{"compound": "Ca5Sb2As2(100) slab", "space_group": "Cmce", "system": "As termination above 2 Ca", "method": "r2SCAN+rVV10", "tensile surface stress τ averaged over in-plane directions [N/m]": 0.3}
{"compound": "Ta0.476Nb0.524Te2", "space_group": "C2/m", "system": "random alloy", "method": "r2SCAN+rVV10", "atomic volume [Å³/atom]": 26.7}